Compound & Symmetry & System & Theory & Result \\
\hline
Ir1 Mg3 O6 & R-3, No. 148 & biaxial ε$_{∥}$ = -2%, (0001) plane & DFT-PBEsol & reflectance (589 nm) 30.01 %; n at 589 nm 1.652; optical extinction coefficient at a wavelength of 589 nm 1.552; n at 193 nm 2.030; optical extinction coefficient at a wavelength of 193 nm 1.329 \\
La5Ag4Zn & P4/mmm & (001) surface, ending in Ag over La and Zn & DFT-r2SCAN & workfunction 4.12 eV \\